According to rev-vdW-DF2, NaNCO [R-3] has a conventional cell volume (hexagonal axes) of 1285 Å³ and a number of atoms in the cell of 72.
At the r²SCAN level, VFe2Ir5 [Fmm2, #42] shows a unit cell volume of 433.9 Å³ and a number of atoms in the cell of 32.
According to HSE, CsSc3Ta2W2O16 [C2/c, #15] has a cell volume (Z = 4) of 1241 Å³.
At the GGA-PBEsol level, CsLiSnCl6 [P312, #149] shows a volume of the conventional unit cell (9 atoms) of 283.0 Å³.
According to r²SCAN+rVV10, C7H16B9N [Cc, #9] has a unit cell volume (Z = 4) of 1137 Å³.
At the DFT-LDA level, ordered Cd0.5Zn0.5S [R3m, #160] shows a unit cell volume (hexagonal axes, 12 atoms) of 252.4 Å³.
According to GGA-PBEsol, AuTlSe2 [I-4m2, #119] has a unit cell volume of 195.1 Å³ and a number of atoms in the cell of 8.
According to r²SCAN, MgWRh2 [Cmmm, #65] has a volume of the conventional unit cell (8 atoms) of 118.1 Å³.
According to r²SCAN+D4, ZnPtTe4 [P2/m, #10] has a unit cell volume of 151.0 Å³ and a number of formula units Z of 1.
At the PET-OMat-S (machine-learned potential) level, Mn2Pt2PdNi [P4mm, #99] shows a volume of the unit cell of 86.19 Å³ and a number of atoms in the cell of 6.
According to optB86b-vdW, IrGe [Pnma] has a volume of the unit cell of 127.7 Å³ and a number of atoms in the cell of 8.
According to r²SCAN+rVV10, RbNaPtSe2 [Cmc2_1, #36] has a volume of the unit cell of 520.0 Å³ and a number of atoms in the cell of 20.
At the r²SCAN level, GaAl2N3 [P6_3mc, #186] shows a unit cell volume (Z = 2) of 128.8 Å³ and a volume per atom of 10.73 Å³.
According to r²SCAN, Mn7As4 [P-6m2, #187] has a conventional cell volume of 163.7 Å³, a number of formula units Z of 1 and a volume per atom of 14.88 Å³.
According to r²SCAN, TaGaAl2 [I4/mmm] has a unit cell volume (8 atoms) of 125.0 Å³ and a volume per atom of 15.63 Å³.
At the SevenNet-0 (machine-learned potential) level, Ti2PdB2 [Cmmm, #65] (remark: doubtful: it relaxed to a cell whose proportions differ from the given one's by over 8%) shows a volume of the unit cell of 113.0 Å³ and a number of formula units Z of 2.
At the MACE-MPA-0 (machine-learned potential) level, Hf2TiC2N [P-3m1] shows a conventional cell volume (6 atoms) of 69.06 Å³.
According to PET-OMat-S (machine-learned potential), L12 YAl3 [Pm-3m] has a volume of the unit cell of 77.54 Å³, a number of atoms in the cell of 4 and a volume per atom of 19.39 Å³.
At the r²SCAN level, CsKPdSe2 [Imm2, #44] shows a conventional cell volume (Z = 2) of 303.8 Å³.
At the r²SCAN level, Ta2VB6 [P6/mmm] shows a unit cell volume (9 atoms) of 79.11 Å³ and a volume per atom of 8.790 Å³.
At the r²SCAN level, B2 MnNi shows a volume of the conventional unit cell of 24.90 Å³, a number of atoms in the cell of 2 and a volume per atom of 12.45 Å³.
According to DFT-LDA, Hg2CuTi-type Ti2CoSi has a volume of the conventional unit cell (16 atoms) of 204.0 Å³.
According to GAM, CrAgSe4 [P2/m, #10] has a unit cell volume (Z = 1) of 151.3 Å³ and a volume per atom of 25.22 Å³.
According to GGA-PBE, Ni2HgSn [P-6m2] has a volume of the conventional unit cell of 216.7 Å³ and a number of formula units Z of 3.
At the SCAN+rVV10 level, UAgSi [P63/mmc] shows a unit cell volume (Z = 2) of 109.4 Å³ and a volume per atom of 18.23 Å³.
At the PBE+D3(BJ) level, ZrSnS4 [C2/m, #12] shows a unit-cell volume (Z = 2) of 267.4 Å³.
According to r²SCAN+U, Sr2ScMoO6 [P-1] has a cell volume V of 129.1 Å³ and a number of atoms in the cell of 10.
According to r²SCAN, VH4O2Cl2 [C2/m, #12] (remark: not the ground state) has a conventional cell volume of 226.5 Å³, a number of atoms in the cell of 18 and a volume per atom of 12.58 Å³.
According to rigid-ion Morse (force field), MgSiO3 [C2/m] has a unit cell volume (20 atoms) of 190.0 Å³.
At the PBE+D3(BJ) level, InBAsSb [R3m, #160] shows a unit cell volume (hexagonal axes, 12 atoms) of 278.6 Å³.
According to MS-PBEl, HfZr7C4As [R3m, #160] has a unit-cell volume (hexagonal axes) of 689.5 Å³ and a number of atoms in the cell of 39.
At the PET-OMat-S (machine-learned potential) level, Na2HfWO6 [C2, #5] shows a unit-cell volume (20 atoms) of 283.2 Å³ and a volume per atom of 14.16 Å³.